Ba$_2$ScWO$_6$ (barium scandium tungsten oxide) (R$\bar{3}$m, rhombohedral) | r2SCAN+U and HSE06 | ω$_{LO}$,max: 666 cm⁻¹
Sc-Pt-In compound ScPt$_2$In (Cmcm, orthorhombic) | r²SCAN | shortest Pt–In bond length: 2.76 Å | shortest Sc–Pt bond length: 2.79 Å
Si$_5$C$_2$Ge$_3$ (R3m, rhombohedral), at a pressure of 4 GPa | optPBE-vdW | density of states N(E) averaged over approximately E$_F$ ± 0.2 eV: 0.136 states/eV per atom
Ba2Y2O5 (C2/m), O vacancy, site 2a at 0 0 0 | HSE06 (remark: further charges may be stable) | (+2/+1) thermodynamic transition level above the valence band edge: 2.81 eV | (+2/+1) thermodynamic transition level below the conduction band edge: 1.54 eV | (+1/0) thermodynamic transition level above the valence band edge: 3.77 eV | donor ionization energy (+1/0): 0.58 eV